Calculated properties

crystal & symmetry & theory & remark & result \\
\hline
BAlPSb & P3m1 & DFT-PBEsol & - & unit cell volume (Z = 1) 77.35 Å³ \\
ScMnFe2C & P4/mmm & DFT-PBEsol & - & unit cell volume 55.89 Å³; number of formula units Z 1 \\
Y2Pt3ZnGa4 & P-4m2 & DFT-r2SCAN & - & unit cell volume (Z = 1) 183.2 Å³ \\
In$_{4}$AgNi$_{6}$Pd & Pmm2 & PET-OMat-S (machine-learned potential) & - & unit cell volume (12 atoms) 202.7 Å³ \\
HfFeLaBaO$_{6}$ & I$\bar{4}$ & DFT-r2SCAN & not the ground state & unit cell volume (20 atoms) 265.0 Å³ \\
GeHf$_{3}$O$_{8}$ & Cmmm & MACE-MPA-0 (machine-learned potential) & - & unit cell volume (Z = 2) 287.0 Å³; volume per atom 11.96 Å³ \\
Sn$_{2}$InAgBa & I$\bar{4}$m2 & DFT-r2SCAN & - & unit cell volume 291.2 Å³; number of atoms in the cell 10 \\
TaZrMn4 & F-43m & DFT-r2SCAN & doubtful & unit cell volume 339.9 Å³; number of atoms in the cell 24 \\